First-principles data

We ran r²SCAN on O_As substitutional defect at the interface between Pd(001) and GaAs(001) (at a coverage of 1.56 × 10¹⁴ atoms cm⁻²) (remark: an idealized interface; this method failed its lab check on Si and Ge) and found that its n-type Schottky barrier height is 0.33 eV and its p-type SBH is 0.63 eV.
When Rb<sub>4</sub>CeY<sub>3</sub>Te<sub>8</sub> (R-3m) is calculated with r²SCAN+rVV10, the volume is 37.5 Å³ per atom.
When CuGa<sub>3</sub>P<sub>2</sub>Se<sub>2</sub> (P-4m2) is calculated with r²SCAN, the modulus of rigidity is 42.4 GPa, the Young's modulus is 108 GPa, the Poisson's coefficient ν is 0.27, the ρ<sub>calc</sub> is 4.87 g/cm^3, the bulk modulus −V(∂P/∂V) is 78.4 GPa and the universal elastic anisotropy index is 0.51.
We ran HSE on an O vacancy defect in ilmenite-type MgGeO<sub>3</sub> and found that its (−1/−2) thermodynamic transition level above the valence band edge is 5.87 eV and its (−1/−2) thermodynamic transition level below the conduction band edge is 0.06 eV.
We ran r²SCAN on Zn<sub>3</sub>BeO<sub>4</sub> (I-42m) (remark: signs depend on the cell's orientation) and found that its second-order NLO tensor element d<sub>14</sub> is 5.09 pm/V.
We ran r²SCAN on Sr2PN3 (Cmce) and found that its elastic tensor component C<sub>11</sub> is 286 GPa, its elastic tensor component C<sub>12</sub> is 36.7 GPa, its elastic tensor component C<sub>13</sub> is 58.7 GPa, its elastic tensor component C<sub>22</sub> is 189 GPa, its elastic tensor component C<sub>23</sub> is 63.1 GPa and its elastic tensor component C<sub>33</sub> is 224 GPa.
We ran GGA-PBEsol on K<sub>2</sub>NaBi (P6<sub>3</sub>/mmc) (-2% isotropic strain within the (0001) plane) and found that its volume is 37.7 Å³ per atom.
We ran r²SCAN on Ni<sub>3</sub>Rh<sub>4</sub> (Immm) and found that its Curie point T<sub>c</sub> is 848 K, its magnetic ordering temperature in the mean-field approximation is 1140 K, its Curie–Weiss temperature is 1090 K and its total magnon bandwidth W<sub>mag</sub> is 1140 meV.
We ran r²SCAN on Y4MgIn2 (R-3m) and found that its bare plasma frequency ω<sub>pl</sub> is 1.21 eV, its rms band velocity at the Fermi level is 1.86 ×10⁵ m/s, its electrical resistivity times electron MFP is 71.7 ×10⁻¹⁶ Ω m², its ħω_p,min is 1.08 eV, its max. plasma freq. is 1.27 eV and its product of bulk resistivity and mean free path (ρ<sub>0λ</sub>) along the optimal axis is 67.8 ×10⁻¹⁶ Ω m².
We ran r²SCAN on Ra3Ir2O9 (R-3c) and found that its ρ<sub>calc</sub> is 9.22 g/cm^3, its energy above the lowest-energy combination of other phases is -50 meV atom⁻¹ and its atomisation energy per atom is 5.01 eV/atom.
When Ba<sub>5</sub>Mg (Cmmm) is calculated with r²SCAN, the distance to the convex hull is 67 meV atom⁻¹, the atomisation energy per atom is 1.94 eV/atom and the ρ<sub>calc</sub> is 3.54 g/cm^3.
When RbLiTiI<sub>6</sub> (P312) is calculated with r²SCAN+rVV10, the distance to the convex hull is 60 meV atom⁻¹, the atomisation energy per atom is 2.89 eV/atom, the ρ<sub>calc</sub> is 4.05 g/cm^3 and the formation energy with SOC is -1.095 eV/atom.
We ran r²SCAN with HSE06 band edges on a S atom occupying an O lattice site in Ti<sub>2</sub>O(PO<sub>4</sub>)<sub>2</sub> (P-1) (2i position, fractional coordinates 0.13, 0.78, 0.98) and found that its unpaired-spin count for q = +2 is 0.00, its unpaired-spin count for q = +1 is 1 and its unpaired-spin count for q = 0 is 0.00.
When Cs<sub>2</sub>HgBr (Cmcm) is calculated with r²SCAN+rVV10, the average Bader volume per Cs atom is 45.5 Å^3, the average Bader volume per Hg atom is 48.2 Å^3 and the average Bader volume per Br atom is 49.6 Å^3.
When CsCu<sub>2</sub>NbSe<sub>2</sub>S<sub>2</sub> (Cc) is calculated with r²SCAN+rVV10, the volume is 25.8 Å³ per atom.
We ran r²SCAN+rVV10 on RbNdHgTe<sub>3</sub> (Cmcm) (remark: 4f levels left out) and found that its distance to the convex hull is 0.0 meV atom⁻¹, its ρ<sub>calc</sub> is 6.24 g/cm^3 and its formation energy with SOC is -1.173 eV/atom.
When TiNb2Zn6 (P6/mmm) is calculated with r²SCAN, the 3d-projected local density of states at the Fermi level per eV per titanium atom is 1.32, the 4d-projected local density of states at the Fermi level per eV per niobium atom is 0.91 and the 3d-projected local density of states at the Fermi level per eV per zinc atom is 0.018.
When LaZnAsSe (R-3m) is calculated with r²SCAN+rVV10, the modulus of rigidity is 18.2 GPa, the Young's modulus is 46.9 GPa, the Poisson's coefficient ν is 0.28, the ρ<sub>calc</sub> is 5.61 g/cm^3, the bulk modulus −V(∂P/∂V) is 32.2 GPa and the universal elastic anisotropy index is 1.5.
We ran r²SCAN and r²SCAN+rVV10 on BaLa2S4 (Pnma) and found that its ω<sub>LO</sub>,max is 311 cm⁻¹.
When CdZn3Se4 (P-4m2) is calculated with r²SCAN+rVV10, the maximum phonon wavenumber is 243 cm⁻¹, the highest LO phonon frequency at Γ is 243 cm⁻¹, the ⟨ω<sub>ph</sub>⟩ is 148 cm⁻¹, the first-moment Debye temperature is 283 K, the maximum phonon gap is 0 cm⁻¹ and the E<sub>ZPE</sub> is 27.4 meV atom⁻¹.
When MgHfAlB<sub>6</sub> (P6mm) is calculated with r²SCAN, the lowest principal value of ρ<sub>e</sub>-ph at 300 K from the r2SCAN functional is 5.27 μΩ·cm, the resistivity ratio of the least conductive to the most conductive direction at the r2SCAN level is 1.95, the ρ<sub>ph</sub>(77 K) from Ziman's formula with r2SCAN is 0.30 μΩ·cm, the phonon-limited TCR at 300 K is 0.580 % per K, the Drude relaxation time at 300 K (r2SCAN) is 41.4 fs and the unscreened plasma frequency ω<sub>p</sub> from the r²SCAN functional is 4.33 eV.
When HfSSe (P3m1) is calculated with N12, the theoretical E<sub>gap</sub> is 0.31 eV.
We ran r²SCAN on ErPtSb (F-43m) and found that its optical permittivity ε<sub>opt</sub> is 18.4, its ionic permittivity is 1.49, its index of refraction is 4.28, its optical anisotropy Δn is 0.000, its electronic zero-frequency reflectivity R(0) is 0.386 and its electronic polarizability volume is 14.2 Å³ per formula unit.
We ran r²SCAN+rVV10 on orthorhombic BaSiO<sub>3</sub>(001) on an orthorhombic GeS(100) substrate and found that its work of interfacial separation is 0.56 J m⁻², its shortest interfacial contact distance is 2.03 Å and its interfacial dipole is -1.61 eV.